DFT results

When Ta2Ir [I4/mmm] is calculated with WC, the conventional cell volume (Z = 2) is 99.64 Å³ and the volume per atom is 16.61 Å³.
We ran optB86b-vdW on Mg4SnSiO8 [F-43m, #216] and found that its conventional cell volume is 588.3 Å³, its number of atoms in the cell is 56 and its volume per atom is 10.51 Å³.
When ordered In0.75Ga0.25P [Amm2, #38] is calculated with PBE+D3(BJ), the volume of the conventional unit cell (16 atoms) is 389.7 Å³ and the volume per atom is 24.35 Å³.
We ran SevenNet-0 (machine-learned potential) on Ni2CuIn [P4/mmm, #123] and found that its cell volume V (4 atoms) is 53.32 Å³.
When manganese(III) oxide [Ia-3, #206] is calculated with vdW-DF-C09, the volume of the conventional unit cell (80 atoms) is 829.1 Å³ and the volume per atom is 10.36 Å³.
When Sr2CoAuC [P4/mmm, #123] is calculated with r2SCAN-L, the unit cell volume is 109.0 Å³ and the number of formula units Z is 1.
We ran r2SCAN+U on Li4NiPdO6 [C2, #5] and found that its cell volume V is 202.6 Å³ and its number of formula units Z is 2.
When zinc-blende ZnTe is calculated with r2SCAN+D3(BJ), the volume of the conventional unit cell (Z = 4) is 224.5 Å³.
When Cs2RbTbCl6 [P21/c, #14] is calculated with r2SCAN+rVV10, the cell volume V (Z = 2) is 708.8 Å³.
We ran r2SCAN+rVV10 on tantalum oxytriiodide [P21/m, #11] and found that its volume of the unit cell is 342.4 Å³ and its number of formula units Z is 2.
We ran PBE on NbW6 [C2/m, #12] and found that its volume of the conventional unit cell (14 atoms) is 228.6 Å³.
When CsAlSeS [C2/c] is calculated with HSE06, the volume of the unit cell is 1971 Å³ and the number of formula units Z is 16.
When ytterbium oxysulfide [P-3m1, #164] is calculated with r²SCAN, the unit cell volume (Z = 1) is 77.85 Å³.
We ran LDA on 3R-tungsten disulfide and found that its conventional cell volume (hexagonal axes, 9 atoms) is 152.4 Å³.
When NbTe2 [R3m] is calculated with LDA, the volume of the conventional unit cell (hexagonal axes, 9 atoms) is 221.9 Å³.
When Na3BrCl2 [P-3m1, #164] is calculated with r²SCAN, the cell volume V is 140.6 Å³ and the number of atoms in the cell is 6.
When CoPd2 [Immm, #71] is calculated with EAM (force field), the unit cell volume (Z = 2) is 82.20 Å³ and the volume per atom is 13.70 Å³.
We ran r²SCAN on PbTeBr6 [R-3, #148] and found that its conventional cell volume (hexagonal axes) is 829.0 Å³ and its number of formula units Z is 3.
When cubic cesium zirconium iodide is calculated with PET-OMAD-S (machine-learned potential), the unit cell volume is 1522 Å³ and the number of atoms in the cell is 36.
When Mg4PdTl [I422, #97] is calculated with rMS-RPBEl, the cell volume V is 259.8 Å³, the number of atoms in the cell is 12 and the volume per atom is 21.65 Å³.
We ran PET-MAD-S 1.6 (machine-learned potential) on A15 Nb3Ga [Pm-3n] and found that its volume of the conventional unit cell is 139.0 Å³ and its number of atoms in the cell is 8.
We ran rigid-ion Morse (force field) on Ba3ZrTi2O9 [Cmm2, #35] (remark: doubtful) and found that its volume of the unit cell (Z = 2) is 404.0 Å³.
When CoAl6Si2 [P-62m, #189] is calculated with r²SCAN, the volume of the conventional unit cell is 136.0 Å³ and the number of formula units Z is 1.
We ran PBEsol on KVHFCl2 [Pmmm] and found that its volume of the conventional unit cell (Z = 1) is 111.9 Å³.
We ran r2SCAN+rVV10 on Rb3Lu2Br9 [P-3m1, #164] and found that its cell volume (14 atoms) is 475.4 Å³.
We ran PET-OMat-S (machine-learned potential) on TmMn2Ge2 [I4/mmm] and found that its unit-cell volume is 164.8 Å³ and its number of formula units Z is 2.
We ran LDA on Sn2PbSi [P3m1, #156] and found that its volume of the unit cell is 241.3 Å³ and its number of atoms in the cell is 8.
When Ag2Au3Ge [Cmmm, #65] is calculated with r²SCAN, the volume of the unit cell is 212.0 Å³, the number of formula units Z is 2 and the volume per atom is 17.67 Å³.
When chalcopyrite GaAlP2 is calculated with PET-OMAD-S (machine-learned potential), the unit cell volume is 324.7 Å³, the number of formula units Z is 4 and the volume per atom is 20.29 Å³.
We ran PBE on Rb2PtBr2Cl4 [I4/mmm, #139] and found that its unit-cell volume (Z = 2) is 566.6 Å³.
We ran rigid-ion Morse (force field) on geikielite (magnesium titanate) [R-3, #148] and found that its cell volume V (hexagonal axes) is 317.1 Å³ and its number of atoms in the cell is 30.
We ran PET-OMat-S (machine-learned potential) on CoNiInSb [Pmn21, #31] and found that its cell volume V is 138.6 Å³, its number of atoms in the cell is 8 and its volume per atom is 17.33 Å³.